1. Sr3P2 (I-42d), at T = 600 K: r²SCAN+rVV10 median mean free path of heat carriers 17 nm, v_median of heat-carrying phonons 2.3 km/s, median lifetime of heat-carrying phonons 5.7 ps
2. 2H-LiNbS2 (P6_3/mmc), n-type carriers: HSE06 + SOC Seebeck coefficient at 300 K and a carrier concentration of 1e+18 cm⁻³ -571 μV/K, Seebeck coefficient at 300 K and a carrier concentration of 1e+19 cm⁻³ -374 μV/K, Seebeck coefficient at 300 K and a carrier concentration of 1e+20 cm⁻³ -188 μV/K, Seebeck coefficient at 300 K and a carrier concentration of 1e+21 cm⁻³ -64 μV/K
3. WO3 (P2_12_12_1): r²SCAN + SOC hole-band spin splitting 1 meV, spin-splitting energy ΔE (CB) 130 meV, coefficient α of the linear-in-k spin splitting in the conduction band 0.47 eV Å
4. Ba2MnTe3 (Pnma): DFT (r2SCAN) calculated energy gap 1.6 eV
5. SrCo3B2 (P6/mmm), neutral Co vacancy, 36-atom cell: hybrid DFT (HSE06) DOS within ~0.4 eV of E_F 0.164 states/eV per atom
6. zinc-blende BP, V_P, at the allowed chemical potentials that minimize its formation energy: r²SCAN with HSE06 band edges (remark: further charges may be stable) formation energy (E_F = E_g/2) 4.81 eV
7. HfZr2Ni2Pd2P4 (Pm): DFT (r2SCAN) formation energy -1.1 eV per atom
8. ZnWO4 (P21/c), (001) surface, 10.3 Å film: HISS VBM depth below vacuum 9.0 eV
9. LaPt2Al (Pnma): DFT (r2SCAN) formation energy -1.2 eV per atom
10. Mo6AlSn (Pm-3): DFT (r2SCAN) average QTAIM charge of Mo -0.13 e, average QTAIM charge of Al 1.11 e, average QTAIM charge of Sn -0.36 e
11. Na2Bi2O2SSe (Cm): DFT (r2SCAN) volume per atom 19 Å³/atom
12. Cu3Mo2O8(OH)2 (P2_1/c): DFT (r2SCAN) effective mass of electrons 6.40 m_e
13. CsRb4K3I8 (R-3m): r²SCAN+rVV10 square root of the c-axis mean-square displacement (MSD) of Cs at 298 K 0.187 Å, rms thermal displacement of Cs atoms normal to the c axis at 298 K 0.183 Å, square root of the c-axis mean-square displacement (MSD) of Rb at 298 K 0.191 Å, rms thermal displacement of Rb atoms normal to the c axis at 298 K 0.193 Å, square root of the c-axis mean-square displacement (MSD) of K at 298 K 0.196 Å, rms thermal displacement of K atoms normal to the c axis at 298 K 0.198 Å
14. Ta4V2C3As3 (C2/c): DFT (r2SCAN) elastic constant C11 353 GPa, elastic constant C12 111 GPa, elastic constant C13 164 GPa, elastic constant C22 350 GPa, elastic constant C23 159 GPa, elastic constant C33 340 GPa
15. SrSb2 (P2_1/m): HSE06 with spin-orbit coupling calculated energy gap 0.0 eV
16. NiCu (P-6m2): DFT (r2SCAN) density of states at the Fermi level 0.58 per eV per atom
17. BiSb2Te3 (P-3m1), (0001) surface, top layer Te, then Bi: r²SCAN+rVV10 work function φ 4.5 eV
18. VSTe (P3m1): rVV10 mass density 5.096 g/cm³, mean NN distance 2.500 Å, cell parameter a 3.517 Å, c-axis lattice parameter 12.81 Å, average nearest-neighbor distance at the 6-coordinate V site 2.570 Å
19. Zr2Fe3Co (R-3m): DFT (r2SCAN) bare Drude plasma energy 3.70 eV, unscreened plasma energy (minimum over polarisation directions) 3.63 eV, lowest plasmon energy 17.36 eV, localised surface plasmon Q factor (−ε_1/ε_2) for 633 nm light 0.03, absorptance averaged over the solar spectrum in the opaque limit 41 %, luminous transmittance of a 10 nm thick film 18 %
20. NbNi15Al4 (P4/mmm): DFT (r2SCAN) mass density 8.04 g/cm³, decomposition energy (negative if stable) 1 meV/atom, atomization energy per atom 4.93 eV per atom, density of states at the Fermi energy 0.47 per eV per atom
21. PtSnSe (Pca2_1): hybrid DFT (HSE06) calculated minimum direct energy gap 0.90 eV, calculated band gap in the presence of spin-orbit coupling 0.67 eV, calculated minimum direct band gap with spin-orbit coupling 0.91 eV
22. TlSn2Br5 (I4/mcm): r²SCAN+rVV10 compression modulus 19 GPa
23. Sm(IO3)3·2H2O (P-1): r²SCAN+rVV10 elastic constant C44 17.8 GPa, elastic constant C55 12.9 GPa, elastic constant C66 21.8 GPa, elastic constant C14 2.5 GPa, elastic constant C15 -4.2 GPa, elastic constant C16 5.0 GPa
24. C32H22Cl2N2O4Pd (P-1): r²SCAN+rVV10 average QTAIM charge of N -1.24 e, average QTAIM charge of H 0.13 e, average QTAIM charge of Pd 0.75 e, average QTAIM charge of C 0.15 e, average QTAIM charge of O -1.23 e, average QTAIM charge of Cl -0.56 e
25. NiAs-type LaI: r²SCAN+rVV10 rms atomic displacement of lanthanum per Cartesian direction at 0 K 0.037 Å, rms atomic displacement of iodine per Cartesian direction at 0 K 0.039 Å
26. Ag2GeSiTe4 (Fmm2), valence-band holes: HSE06 + SOC Seebeck coefficient at 300 K and a carrier concentration of 1e+18 cm⁻³ 403 μV/K, Seebeck coefficient at 300 K and a carrier concentration of 1e+19 cm⁻³ 214 μV/K, Seebeck coefficient at 300 K and a carrier concentration of 1e+20 cm⁻³ 87 μV/K, Seebeck coefficient at 300 K and a carrier concentration of 1e+21 cm⁻³ 46 μV/K
27. CsMnGa2(PO4)3·2H2O (C2/c): r²SCAN+U formation energy relative to the convex hull 0.0 meV/atom, mass density 3.64 g/cm³
28. CaZrV2O8 (I-4m2), n-type carriers: HSE06 + SOC Seebeck coefficient at 300 K and a carrier concentration of 1e+18 cm⁻³ -485 μV/K, Seebeck coefficient at 300 K and a carrier concentration of 1e+19 cm⁻³ -290 μV/K, Seebeck coefficient at 300 K and a carrier concentration of 1e+20 cm⁻³ -118 μV/K, Seebeck coefficient at 300 K and a carrier concentration of 1e+21 cm⁻³ -30 μV/K
29. AuCu2Sn (P3m1): DFT (r2SCAN) lowest q = 0 optical phonon frequency ν_opt (minus sign if imaginary) 35.84 cm-1
30. Mg2Zn2S3Te (P3m1): PET-MAD-S 1.6 (machine-learned potential) formation energy -1.1 eV per atom
31. C7H18N2O6 (P2_1): r²SCAN+rVV10 elastic shear modulus 5.2 GPa, Young's modulus of elasticity 14.3 GPa, Poisson's ratio (μ) 0.38, mass density 1.39 g/cm³, hydrostatic bulk modulus 18.2 GPa, universal anisotropy 2.8
32. NdPS4 (I4_1/acd): DFT (r2SCAN) electron effective mass m_n* (density of states) 4.4 m_e, CB effective density of states at 300 K 2.3e+20 cm⁻³, energy separation between the two lowest conduction bands 0.00 eV, effective mass of holes 2.2 m_e, valence band DOS mass 3.3 m_e, effective density of states for holes at T = 300 K 1.5e+20 cm⁻³